Calculated properties

GGA-PBEsol run on triclinic Hf3Zr3O2 (P1) finished: unit cell volume (8 atoms) = 136.4 Å³, volume per atom = 17.05 Å³
GFN1-xTB (tight binding) run on GeSi3C4 (Cm) finished: unit cell volume = 189.0 Å³, number of atoms in the cell = 16
r2SCAN+rVV10 run on Na3Nd2DyTe6 (C2/m) finished: unit cell volume = 772.6 Å³, number of formula units Z = 2, volume per atom = 32.19 Å³
r²SCAN run on triclinic Ag8SiGe3S12 (P1) finished: unit cell volume = 527.6 Å³, number of formula units Z = 1